{"compound": "sillenite-type Bi12GeO20", "method": "SCAN", "unit cell volume (66 atoms) [Å³]": 1048}
{"compound": "K2Ir2PtGe3", "space_group": "Cmcm", "method": "DFT-r2SCAN", "cell volume [Å³]": 732.5, "number of atoms in the cell": 32}
{"compound": "Mg2SiSe4", "space_group": "I-4", "method": "DFT-r2SCAN", "volume of the conventional unit cell [Å³]": 358.4, "number of atoms in the cell": 14, "volume per atom [Å³]": 25.60}
{"compound": "RbAg3Cl6", "space_group": "Cmmm", "method": "DFT-PBEsol", "conventional cell volume (20 atoms) [Å³]": 509.3, "volume per atom [Å³]": 25.47}
{"compound": "elpasolite Cs2NaYF6", "space_group": "Fm-3m", "method": "DFT-r2SCAN", "cell volume (40 atoms) [Å³]": 735.2, "volume per atom [Å³]": 18.38}
{"compound": "GaSc3AlN5 (gallium scandium aluminum nitride)", "space_group": "R3m", "method": "MACE-MPA-0 (machine-learned potential)", "cell volume V (hexagonal axes) [Å³]": 315.5, "number of formula units Z": 3}
{"compound": "Sn3SeS5", "space_group": "P3m1", "method": "r2SCAN+D3(BJ)", "unit cell volume [Å³]": 211.9, "number of atoms in the cell": 9}
{"compound": "Ti2MoB4 (titanium molybdenum boride)", "space_group": "Pmm2", "method": "DFT-r2SCAN", "volume of the conventional unit cell [Å³]": 133.1, "number of formula units Z": 2, "volume per atom [Å³]": 9.510}
{"compound": "Pt4GeSi3", "space_group": "Pmn21", "method": "DFT-PBEsol", "unit cell volume (16 atoms) [Å³]": 243.6}
{"compound": "Sr2LaNbO6 (strontium lanthanum niobium oxide)", "space_group": "P4/mmm", "method": "DFT-PBEsol", "cell volume V [Å³]": 158.2, "number of formula units Z": 1}
{"compound": "intermetallic Ti2Ta2Co5Ni", "space_group": "P4/mmm", "method": "DFT-PBE", "volume of the conventional unit cell (Z = 1) [Å³]": 132.4}
{"compound": "GaBiIn2S6", "space_group": "Cm", "method": "MACE-MPA-0+D3(BJ) (machine-learned potential)", "unit cell volume [Å³]": 472.4, "number of formula units Z": 2, "volume per atom [Å³]": 23.62}
{"compound": "Ag2HfF6 (silver hafnium fluoride)", "space_group": "P-3m1", "method": "DFT-HSE06", "conventional cell volume (9 atoms) [Å³]": 141.2}
{"compound": "Sn3Si (tin silicide)", "space_group": "P-4m2", "method": "LAK", "volume of the unit cell (4 atoms) [Å³]": 131.5}
{"compound": "AlSiTaO6", "space_group": "P42nm", "method": "MACE-MPA-0 (machine-learned potential)", "conventional cell volume [Å³]": 173.9, "number of formula units Z": 2}
{"compound": "H2O", "space_group": "Cmc21", "method": "DFT (LDA)", "conventional cell volume (24 atoms) [Å³]": 201.2, "volume per atom [Å³]": 8.383}
{"compound": "K3MgH5 (potassium magnesium hydride)", "space_group": "I4/mcm", "method": "r2SCAN+rVV10", "cell volume V [Å³]": 653.0, "number of atoms in the cell": 36, "volume per atom [Å³]": 18.14}
{"compound": "Ag2IBr", "space_group": "P4/nmm", "method": "GFN1-xTB (tight binding)", "unit cell volume [Å³]": 217.0, "number of formula units Z": 2}
{"compound": "AuAsTe", "space_group": "P21/c", "method": "DFT-r2SCAN", "conventional cell volume (Z = 4) [Å³]": 322.2}
{"compound": "SrAg2SnTe4 (strontium silver tin telluride)", "space_group": "I-42m", "method": "r2SCAN+rVV10", "cell volume (16 atoms) [Å³]": 513.8}
{"compound": "TaNbN (tantalum niobium nitride)", "space_group": "P3m1", "method": "DFT-r2SCAN", "unit cell volume (3 atoms) [Å³]": 40.50, "volume per atom [Å³]": 13.50}
{"compound": "wurtzite CdO", "space_group": "P63mc", "method": "AM05", "volume of the unit cell [Å³]": 64.90, "number of formula units Z": 2}
{"compound": "CeTeH", "space_group": "P63/mmc", "method": "DFT (LDA)", "unit cell volume [Å³]": 119.5, "number of formula units Z": 2}
{"compound": "face-centered cubic Rh", "method": "DFT-PBE", "cell volume V [Å³]": 56.28, "number of atoms in the cell": 4}
{"compound": "ScPb2NbO6 (scandium lead niobium oxide)", "space_group": "Pmm2", "method": "SevenNet-0 (machine-learned potential)", "cell volume V (10 atoms) [Å³]": 147.2}
{"compound": "intermetallic Zr2FeZn3", "space_group": "R-3m", "method": "DFT-PBEsol", "unit cell volume (hexagonal axes, Z = 3) [Å³]": 277.7}
{"compound": "Al4CN2S", "space_group": "I-42m", "method": "DFT-PBEsol", "unit cell volume [Å³]": 202.0, "number of formula units Z": 2}
{"compound": "YbOCl", "space_group": "R-3m", "method": "MACE-MPA-0+D3(BJ) (machine-learned potential)", "volume of the conventional unit cell (hexagonal axes, 18 atoms) [Å³]": 374.3}
{"compound": "Ga2SnTe (gallium tin telluride)", "space_group": "I-42d", "method": "r2SCAN+rVV10", "volume of the conventional unit cell (Z = 4) [Å³]": 471.5}
{"compound": "Al2AsSb", "space_group": "Cm", "method": "DFT-PBEsol", "volume of the conventional unit cell [Å³]": 624.6, "number of formula units Z": 6}
{"compound": "orthorhombic NiGe", "method": "SevenNet-l3i5 (machine-learned potential)", "unit cell volume [Å³]": 108.7, "number of atoms in the cell": 8}
{"compound": "intermetallic SrLiCu2", "space_group": "R-3m", "method": "DFT-r2SCAN", "volume of the conventional unit cell (hexagonal axes) [Å³]": 254.6, "number of atoms in the cell": 12, "volume per atom [Å³]": 21.21}